| crystal | symmetry | case | functional | gravimetric capacity when filled with Li [mAh/g] |
|---|---|---|---|---|
| V2O5 | C2/m | element: Li | r2SCAN | 72 |